{"compound": "Ca2Hf7O16", "space_group": "R-3", "method": "r2SCAN meta-GGA", "remark": "with a line 94% as strong at 298 cm⁻¹", "strongest Raman line between 120 and 400 cm⁻¹ [cm⁻¹]": 283}